Calculated properties

Sc3Si5 on top of Si (100), with interfacial S by r2SCAN => energy per unit interface area 0.64 J/m^2
Hf5Si3 on top of GaN (000-1) by r2SCAN => energy per unit interface area 0.58 J/m^2
Au2Pb on ZnO(0001) by r2SCAN => energy per unit interface area 0.71 J/m^2
VZn3 on SiGe(001) by r2SCAN => energy per unit interface area 0.98 J/m^2
ErH2 on top of InAlAs2 (001) by r2SCAN => energy per unit interface area -0.54 J/m^2
Nb3Au on top of H-terminated diamond (110) by r2SCAN => energy per unit interface area 1.22 J/m^2
Gd3Si5 on top of Si (100), with interfacial Mo by r2SCAN => energy per unit interface area 1.12 J/m^2
ZrNi on SiGe(001) by r2SCAN => energy per unit interface area -0.16 J/m^2
NiSi2 on top of CdSe (000-1) by r2SCAN => energy per unit interface area 0.95 J/m^2
ScCu2Ga on top of 3C-SiC (100) by r2SCAN => energy per unit interface area 1.52 J/m^2
HfN on GaAs(001) by r2SCAN => energy per unit interface area 0.981 J/m^2
CuTe on top of Ge (111) by r2SCAN => energy per unit interface area 0.18 J/m^2
TiRh3 on top of 3C-SiC (100) by r2SCAN => energy per unit interface area 1.49 J/m^2
HfAl3 on top of c-BN (001) by r2SCAN => energy per unit interface area 2.81 J/m^2
Mo2C on top of Si (100) by r2SCAN => energy per unit interface area 1.06 J/m^2
IrTe2 on β-Ga2O3(100) by r2SCAN => energy per unit interface area 1.07 J/m^2
Sn on BeTe(110) by r2SCAN => energy per unit interface area 0.60 J/m^2
TiC on top of ZnO (0001) by r2SCAN => energy per unit interface area -4.14 J/m^2
TiZn3 on top of ZnO (000-1) by r2SCAN => energy per unit interface area -0.69 J/m^2